Calculations on monoclinic Br8Fe2Po in C2/m, no. 12 with r2SCAN+U+rVV10 yield a volume of the unit cell (Z = 2) of 700.5 Å³ and a volume per atom of 31.84 Å³.
Calculations on tetragonal ordered Ga2CS0.5Se0.5 in I-4, no. 82 with r2SCAN meta-GGA (remark: doubtful: two programs disagree under PBEsol) yield a cell volume V of 262.6 Å³ and a number of atoms in the cell of 16.
Calculations on monoclinic Al2Bi2Cr2O9 in P2, no. 3 with r2SCAN meta-GGA yield a volume of the conventional unit cell (30 atoms) of 367.2 Å³ and a volume per atom of 12.24 Å³.
With r2SCAN meta-GGA, we obtain for tetragonal HfPPt5 in P4/mmm, no. 123 a conventional cell volume of 110.6 Å³, a number of formula units Z of 1 and a volume per atom of 15.80 Å³.
With HSE06 hybrid DFT, we obtain for cubic As3NY4 in Pm-3m, no. 221 a unit cell volume (8 atoms) of 178.3 Å³.
Calculations on monoclinic AgCuIn2S2Te2 in C2, no. 5 with r2SCAN meta-GGA yield a volume of the unit cell (16 atoms) of 434.9 Å³.
With r2SCAN meta-GGA, we obtain for tetragonal Pd2Ti in I4/mmm, no. 139 a unit cell volume of 91.67 Å³ and a number of formula units Z of 2.
With r2SCAN+SOC, we obtain for triclinic Bi2CdN8P2Zn3 in P1, no. 1 a conventional cell volume of 205.5 Å³ and a number of formula units Z of 1.
With r2SCAN meta-GGA, we obtain for orthorhombic Ni3P4S2Sc6 in Cmcm, no. 63 a unit cell volume of 965.4 Å³ and a number of atoms in the cell of 60.
With r2SCAN meta-GGA, we obtain for Ba3Al3N5 in P-1 a unit-cell volume (22 atoms) of 356.6 Å³.
Calculations on Sc8B2N2Se3S in C2/m with GGA-PBEsol yield a unit cell volume (32 atoms) of 504.6 Å³.
Calculations on trigonal ordered Mg0.5Zn0.5Te in P3m1, no. 156 with DFT-LDA yield a cell volume (4 atoms) of 117.6 Å³.
With r2SCAN meta-GGA, we obtain for cubic In3Mg in Pm-3m, no. 221 a unit cell volume (Z = 1) of 97.08 Å³ and a volume per atom of 24.27 Å³.
With GGA-PBEsol, we obtain for Cd3Hg3S2Se4 in P-3m1 a volume of the unit cell (Z = 1) of 259.8 Å³.
With r2SCAN meta-GGA, we obtain for orthorhombic HfMo in Cmm2, no. 35 a unit cell volume of 221.5 Å³, a number of atoms in the cell of 12 and a volume per atom of 18.46 Å³.
Calculations on trigonal Hf2S2Se4Zr in P3m1, no. 156 with HSE06+D3(BJ) yield a volume of the unit cell (9 atoms) of 206.0 Å³.
Calculations on trigonal CsF6ScZn in P312, no. 149 with r2SCAN meta-GGA yield a unit cell volume of 168.2 Å³, a number of atoms in the cell of 9 and a volume per atom of 18.69 Å³.
Calculations on monoclinic AsCu2PPt2S4 in Cm, no. 8 with HISS+SOC yield a unit cell volume (Z = 2) of 336.3 Å³ and a volume per atom of 16.82 Å³.
With GGA-PBE, we obtain for rhombohedral ordered Ge0.2Si0.8C in R3m, no. 160 a conventional cell volume (hexagonal axes, 30 atoms) of 324.9 Å³.
With GGA-PBEsol, we obtain for tetragonal H2LiPd in P4/mmm, no. 123 a conventional cell volume of 30.60 Å³ and a number of atoms in the cell of 4.
Calculations on rhombohedral MoO3 (molybdenum trioxide) in R-3c, no. 167 with r2SCAN meta-GGA yield a unit cell volume (hexagonal axes) of 306.0 Å³, a number of formula units Z of 6 and a volume per atom of 12.75 Å³.
Calculations on Sc2AsSb in P4/mmm with HISS yield a cell volume of 91.69 Å³ and a number of atoms in the cell of 4.
Calculations on LaAl2Si2 in P-3m1 with rMS-RPBEl yield a unit-cell volume of 109.3 Å³ and a number of atoms in the cell of 5.
Calculations on Nb6Ni16Si7 in Fm-3m with r2SCAN meta-GGA yield a conventional cell volume (116 atoms) of 1392 Å³.